Calculated properties

Within r2SCAN+rVV10, Hf2ZrS2Se4 (No. 5) is found to have a unit-cell volume of 441.8 Å³ and a number of atoms in the cell of 18. La2Pd7Ni2Sb3 (Cmcm) was studied in PBE, where its unit-cell volume (Z = 4) equals 1054 Å³. Ir2Ti6CoSr7O24 (No. 8) was studied in r2SCAN, where its unit-cell volume (80 atoms) equals 956.8 Å³. Within r2SCAN+SOC, MgCu2Zn (P4/mmm) is found to have a unit-cell volume of 54.43 Å³ and a number of atoms in the cell of 4. Within SevenNet-0 (machine-learned potential), cobalt disulphide (CoS2) (No. 205) is found to have a unit-cell volume of 166.9 Å³ and a number of atoms in the cell of 12. Ba3SiSe (No. 74) was studied in r2SCAN, where its unit-cell volume equals 871.6 Å³ and its number of formula units Z equals 4. Within r2SCAN, AuLa (No. 62) is found to have a unit-cell volume (Z = 4) of 220.5 Å³ and a volume per atom of 27.56 Å³. C4H9N7 (P21/m) was studied in rVV10, where its unit-cell volume (40 atoms) equals 355.6 Å³. tin(IV) oxide (SnO2) (No. 154) was studied in PBE+D3(BJ), where its unit-cell volume equals 146.8 Å³, its number of formula units Z equals 3 and its volume per atom equals 16.32 Å³. Within r2SCAN+U, barium nickel tantalate (Ba3NiTa2O9) (No. 164) is found to have a unit-cell volume (15 atoms) of 204.0 Å³. Within r2SCAN, gadolinium oxide fluoride (GdOF) (No. 166) is found to have a unit-cell volume (hexagonal axes) of 248.8 Å³, a number of atoms in the cell of 18 and a volume per atom of 13.82 Å³. Within MACE-MPA-0 (machine-learned potential), carborundum (SiC) (No. 136) is found to have a unit-cell volume (8 atoms) of 88.27 Å³.